potassium beryllium zirconium chloride K<sub>8</sub>BeZr<sub>6</sub>Cl<sub>20</sub> (Fm-3m); r2SCAN+rVV10; volume of the unit cell (140 atoms): 3653 Å³; volume per atom: 26.09 Å³
magnesium antimonate (P-42<sub>1</sub>m); PBEsol; volume of the unit cell: 209.9 Å³; number of formula units Z: 2; volume per atom: 11.66 Å³
lead germanide PbGe<sub>3</sub> (Cmcm); SevenNet-0 (machine-learned potential) (remark: doubtful: it relaxed to a cell whose proportions differ from the given one's by over 8%); volume of the unit cell: 468.7 Å³; number of formula units Z: 4
Ta<sub>3</sub>Mn<sub>8</sub>Al<sub>5</sub> intermetallic (Pm-3m); r2SCAN; volume of the unit cell (Z = 1): 232.6 Å³
Ti<sub>2</sub>Ru<sub>3</sub>RhAl<sub>2</sub> intermetallic (P4/mmm); PBEsol; volume of the unit cell: 109.3 Å³; number of formula units Z: 1; volume per atom: 13.66 Å³
Zr<sub>3</sub>V<sub>2</sub>Zn intermetallic (P4/mmm); vdW-DF-cx (remark: not the ground state; doubtful); volume of the unit cell: 106.2 Å³; number of atoms in the cell: 6
barium zinc arsenide Ba<sub>2</sub>ZnAs<sub>2</sub> (Ibam); r2SCAN; volume of the unit cell: 614.6 Å³; number of formula units Z: 4; volume per atom: 30.73 Å³
calcium nickel germanide Ca<sub>4</sub>Ni<sub>4</sub>Ge<sub>3</sub> (Cmcm); r2SCAN; volume of the unit cell: 845.2 Å³; number of formula units Z: 4
tantalum niobium carbide Ta<sub>4</sub>NbC<sub>5</sub> (R-3m); LDA; volume of the unit cell (hexagonal axes): 325.1 Å³; number of atoms in the cell: 30
4H-SiC (P63mc); GFN1-xTB (tight binding); volume of the unit cell: 90.36 Å³; number of formula units Z: 4
Sr2Pd3SnAs4 (P-4m2); r2SCAN; volume of the unit cell (10 atoms): 215.2 Å³
silver plutonium chloride Ag<sub>2</sub>PuCl<sub>6</sub> (P2<sub>1</sub>/c); r2SCAN+rVV10; volume of the unit cell: 461.2 Å³; number of atoms in the cell: 18
TaNbNi<sub>2</sub> intermetallic (P4/mmm); PBEsol; volume of the unit cell: 55.25 Å³; number of formula units Z: 1
indium aluminum gallium nitride In<sub>2</sub>AlGa<sub>3</sub>N<sub>6</sub> (Cm); PBE; volume of the unit cell: 309.1 Å³; number of formula units Z: 2
barium strontium titanium oxide BaSr<sub>2</sub>Ti<sub>3</sub>O<sub>9</sub> (P4/mmm); rigid-ion Morse (force field); volume of the unit cell (Z = 1): 184.9 Å³
barium magnesium titanium fluoride BaMgTiF<sub>7</sub> (P2<sub>1</sub>/c); r2SCAN+U; volume of the unit cell (40 atoms): 530.8 Å³